Simulation summary

MgMnTi2O6 [R3] (u: 2.0, j: 0.76, double counting: following, bands: pbesol, kelvin: 600) was studied in PBEsol+DMFT at 600 K with U = 2 eV and J = 0.76 eV, where its magnetic ions' share of the states at the poorer edge of the gap by DMFT, taken as 0 if there is no gap or a wide band sets it equals 9 %.
Within HISS, the (11-20) surface of K2Pb2AsSb [P3m1] (4.4 Å film) is found to have a theoretical smallest direct gap of 1.227 eV.
V2N [P42/mnm] was studied in hybrid DFT (HSE06) (remark: doubtful: it includes the strain energy of another functional's geometry), where its energy of formation equals -0.96 eV per atom. In experiments on V2N (P-31m), the formation enthalpy is -264.5 kJ/mol, or -0.9138 eV/atom (298 K).
Within MS-PBEl, the point defect As$_{Ge}$ (6-fold site) in monoclinic Ni$_3$Ge$_2$ [P2/c, No. 13] (1 out of 12) is found to have a density of states within about 0.4 eV of the Fermi level of 0.503 states/eV per atom.
Within DFT (r2SCAN), orthorhombic GdBiF$_6$ [Amm2, No. 38] is found to have a mean Bader charge (Gd) of 2.39 e, a mean Bader charge (Bi) of 2.31 e and a mean Bader charge (F) of -0.78 e.
Within r2SCAN+rVV10, cubic Sc$_2$GeSe$_4$ [Fd$\bar{3}$m, No. 227] is found to have a volume of 25.4 Å³ per atom.
Mn3Si [Pm-3n] (on the lattice of Mo3Si) was studied in hybrid DFT (HSE06) (remark: doubtful), where its lowest optical phonon at the zone centre (negative if imaginary) equals 80.41 cm⁻¹.
Within DFT (PBEsol), In5P2AsSb2 [Imm2] (remark: without LO-TO splitting) is found to have a top optical phonon of 315 cm⁻¹.